We ran r2SCAN+rVV10 on monoclinic C4H8Cl2CoO2 (space group C2/c) and found that its m*_DOS (electrons) is 9.0 m0, its effective density of states at the conduction band edge at room temperature is 6.7e+20 cm⁻³, its energy distance to the next-lowest conduction band with the same spin orientation is 0.04 eV, its E_CBM(opposite spin) − E_CBM is 2.99 eV, its mh is 44 m0 and its effective hole mass for density of states calculations is 17 m0.